DFT-LDA run on cubic AsCuLi2 (space group Fm-3m, #225) finished: volume of the unit cell = 198.2 Å³, number of atoms in the cell = 16